Within r²SCAN, ordered K1.5Na0.5PO3F in P-3m1 is found to have a shear modulus μ of 17.5 GPa, a Young's modulus (Y) of 45.5 GPa, a lateral contraction ratio ν of 0.30, a mass density of 2.67 g cm⁻³, a bulk modulus of elasticity of 37.7 GPa and a universal elastic anisotropy (A_U) of 1.9. NbMnAs in Pnma was studied in r²SCAN, where its shear modulus μ equals 81.9 GPa, its Young's modulus (Y) equals 209 GPa, its lateral contraction ratio ν equals 0.28, its mass density equals 8.20 g cm⁻³, its bulk modulus of elasticity equals 155 GPa and its universal elastic anisotropy (A_U) equals 0.50.